Simulation summary

AlInN₂ [Cm, monoclinic] / PBEsol / conventional cell volume 204.8 Å³ / number of atoms in the cell 16
PbInSb [Cm, monoclinic] / PET-MAD-S 1.6 (machine-learned potential) / unit cell volume (12 atoms) 358.3 Å³ / volume per atom 29.86 Å³
Sn₈AgIn [C222, orthorhombic] / PBEsol / cell volume V (20 atoms) 523.6 Å³
YTOS [I4/mmm, tetragonal] / HSE06 / unit cell volume 322.8 Å³ / number of atoms in the cell 22 / volume per atom 14.67 Å³
VAgCs₂S₄ [Fddd, orthorhombic] / r2SCAN+rVV10 / volume of the conventional unit cell (64 atoms) 1940 Å³
Li2AlIrO4 [P2/m] / LDA / unit cell volume (8 atoms) 69.06 Å³ / volume per atom 8.633 Å³
AlRu₆Fe₂Si₃ [P4/mmm, tetragonal] / r2SCAN / unit cell volume (12 atoms) 152.8 Å³ / volume per atom 12.73 Å³
HfMgN₂ [I4₁/amd, tetragonal] / r2SCAN / unit cell volume 177.0 Å³ / number of formula units Z 4